We ran r2SCAN+U on KMn4NCl6 in F-43m and found that its unit cell volume (48 atoms) is 1184 Å³ and its volume per atom is 24.66 Å³. When Zr3CN in Imm2 is calculated with BEEF-vdW, the unit cell volume is 152.8 Å³ and the number of atoms in the cell is 10. We ran GFN1-xTB (tight binding) on CaPb4TeSe4 in I4/m and found that its unit cell volume is 518.9 Å³, its number of atoms in the cell is 20 and its volume per atom is 25.95 Å³. We ran r2SCAN on LaPtCu in P-6m2 and found that its unit cell volume is 64.83 Å³ and its number of atoms in the cell is 3. We ran vdW-DF2 on CuLuS2 in R-3m and found that its unit cell volume (hexagonal axes, 12 atoms) is 245.9 Å³. We ran LDA on Hf3Ag3Sn2 in P4mm and found that its unit cell volume is 151.2 Å³ and its number of formula units Z is 1. When RbYS2 in R-3m is calculated with LDA, the unit cell volume (hexagonal axes, 12 atoms) is 305.0 Å³. When ZrTiPd2 in P4/mmm is calculated with MS-PBEl, the unit cell volume is 68.15 Å³ and the number of formula units Z is 1. When Sc3Rh2 in P4/mmm is calculated with r2SCAN, the unit cell volume is 182.3 Å³ and the number of atoms in the cell is 10. When W2Al3 in I4/mmm is calculated with r2SCAN, the unit cell volume (10 atoms) is 153.2 Å³ and the volume per atom is 15.32 Å³. When ZrW2S2Se4 in C2 is calculated with r2SCAN+rVV10, the unit cell volume (Z = 2) is 382.0 Å³. We ran r2SCAN on BaTeS3 in Pnma and found that its unit cell volume is 581.8 Å³ and its number of atoms in the cell is 20.